Formula; Symmetry; Case; Theory; Remark; Work function [eV]
MgZnBi; -; neutral Mg-on-Bi antisite in a sheet, 24-atom cell; TASK; doubtful; 3.62
Hf4BN2(1 0 1); C2/m, No. 12; -; DFT-r2SCAN; -; 3.56
PbTe3(1 1 0); P4/mmm, No. 123; outermost layer PbTe3, subsurface PbTe3; r2SCAN+rVV10; -; 4.60
Fe9Ca4O17(1 1 0); C2, No. 5; outermost layer 2 O, subsurface Fe, FeO3, Ca, 2 Fe and O; DFT-r2SCAN; -; 4.62
W5B2C4(10-13); P63/mmc, No. 194; -; DFT-r2SCAN; -; 4.83
Y3C(0 1 1); Immm, No. 71; outermost layer half a plane of Y, subsurface Y and C; r2SCAN+rVV10; -; 3.02
Ta3W4B2; Cmmm; (111) surface; DFT-r2SCAN; -; 4.77
AlCuPtTi(1 1 0); F-43m, No. 216; 10.8 Å thick film; optB88-vdW; -; 4.53
BiSc2O2; I4/mmm; (101) surface; DFT-r2SCAN; -; 4.05
Sr6N2OF3(0 1 0); C2/m, No. 12; 11.1 Å thick film; DFT-r2SCAN; -; 2.81
Ir3NiTi4(1 0 1); I4/mmm, No. 139; outermost layer Ti, subsurface Ir, Ti, Ir, Ti and Ir; DFT-r2SCAN; -; 3.45
AlRu4Ti3(1 0 0); I4/mmm, No. 139; 10.7 Å thick film; DFT-HSE06; -; 4.49
W3Ta5(1 0 4); P4/mmm, No. 123; -; r2SCAN+rVV10; -; 4.98
In2Te; P-3m1; (01-12) surface; DFT-r2SCAN; -; 3.72
Sc2Al5Si; P4/mmm; (113) surface; r2SCAN+rVV10; -; 4.13
Zr4RhIr; I422; (211) surface, ending in Ir over Zr; DFT-r2SCAN; -; 3.98